Computed values

| Crystal | Space group | Functional | Interband ε2 (0.5 eV) | Interband ε2 (0.75 eV) | Interband ε2 (1 eV) | Interband ε2 (1.25 eV) | Interband ε2 (1.5 eV) | Interband ε2 (2 eV) |
|---|---|---|---|---|---|---|---|---|
| OPt2Zr4 | I4/mmm, tetragonal | r²SCAN | 35 | 28 | 44 | 34 | 27 | 18 |
| Ti4CuSnN2 | P-6m2 | r²SCAN | 66 | 70 | 58 | 32 | 20 | 21 |